Simulation summary

compound	symmetry	functional	result
Rh6TlAs4	P-6m2	r2SCAN	cell volume V 172.6 Å³; number of atoms in the cell 11
Rh4As4Se3S	R3	HSE06	cell volume (hexagonal axes) 614.2 Å³; number of formula units Z 3
ZrSSe	P6_3mc	optB88-vdW	cell volume V (Z = 2) 145.7 Å³
LiSbTe2	R-3m	PBEsol	unit cell volume (hexagonal axes, 12 atoms) 327.5 Å³
Ba4SbICl4	Cm	r2SCAN	cell volume V (Z = 2) 779.5 Å³; volume per atom 38.98 Å³
thortveitite-type indium disilicate	-	r2SCAN-L	cell volume (22 atoms) 265.8 Å³; volume per atom 12.08 Å³
LiCu3TiS4	P-43m	rev-vdW-DF2	unit-cell volume (9 atoms) 163.5 Å³
AgSbTe3	C2/m	r2SCAN+rVV10	unit cell volume (20 atoms) 587.6 Å³
RbZn4As3	P4/mmm	r2SCAN	unit cell volume 179.2 Å³; number of atoms in the cell 8
Hf2ZrTi2S10	C2	MACE-MPA-0+D3(BJ) (machine-learned potential)	cell volume 618.9 Å³; number of atoms in the cell 30
AcOs2Si2	I4/mmm	r2SCAN	cell volume V (Z = 2) 190.3 Å³
AgCuAu2Sn2	Cmme	PET-OMAD-S (machine-learned potential)	conventional cell volume (24 atoms) 450.4 Å³